GFN1-xTB (tight binding) run on diamond-cubic germanium finished: unit cell volume (8 atoms) = 195.1 Å³
r²SCAN run on TaNbAu10 [C2/m] finished: unit cell volume = 422.5 Å³, number of formula units Z = 2
GGA-PBEsol run on Ag7 Au2 In3 [Amm2] finished: unit cell volume (Z = 2) = 434.9 Å³
r2SCAN+D3(BJ)-ATM+SOC run on CsCl2 [C2/m] finished: unit cell volume = 457.9 Å³, number of atoms in the cell = 12
GGA-PBEsol run on CuZr [R-3m] finished: unit cell volume (hexagonal axes) = 100.7 Å³, number of formula units Z = 3
r²SCAN run on Li2OsNbO6 [Pc] finished: unit cell volume = 203.6 Å³, number of formula units Z = 2
r²SCAN run on Al2 As1 Ga2 P1 Sb2 [Pmm2] finished: unit cell volume (8 atoms) = 201.6 Å³
r²SCAN run on MnRh2 [Pnma] finished: unit cell volume (12 atoms) = 164.8 Å³
r²SCAN run on Hf2 N1 Se1 [P6_3/mmc] finished: unit cell volume (Z = 2) = 123.3 Å³
HSE run on Rh5RuAl6 [Cmmm] finished: unit cell volume (Z = 2) = 313.1 Å³
WC run on B4 magnesium sulfide finished: unit cell volume (Z = 2) = 92.67 Å³
r²SCAN run on Ag2 La1 Sn2 [I4/mmm] finished: unit cell volume = 246.9 Å³, number of atoms in the cell = 10
r²SCAN run on Co2VGa [Fm-3m] finished: unit cell volume (16 atoms) = 187.0 Å³, volume per atom = 11.69 Å³
GGA-PBEsol run on Sr2PdAuIn4 [Amm2] finished: unit cell volume (Z = 2) = 390.1 Å³, volume per atom = 24.38 Å³
SCAN run on Ga3 Nb5 [I4/mcm] finished: unit cell volume = 534.4 Å³, number of atoms in the cell = 32
r²SCAN run on aluminum phosphide [P4_2/mnm] finished: unit cell volume = 172.0 Å³, number of atoms in the cell = 8